Calculated properties

| crystal | space group | case | functional | remark | lattice thermal conductivity κL [W/(m K)] | lattice thermal conductivity κl in the absence of isotopic disorder [W/(m K)] | lattice thermal conductivity of a polycrystal with 100 nm grains [W/(m K)] | lattice contribution to the thermal diffusivity [mm²/s] | heat capacity at constant volume (Cv) [MJ/(m³ K)] | heat-capacity-weighted anharmonic linewidth-to-frequency ratio in percent |
|---|---|---|---|---|---|---|---|---|---|---|
| MgIn2P2 | P63/mmc | at 300 K | DFT (r2SCAN) | metallic, and in good metals electrons carry most of the heat; the lattice part leaves out scattering by electrons, so may be too high | 2.6 | 2.6 | 1.9 | 1.5 | 1.69 | 4.5 |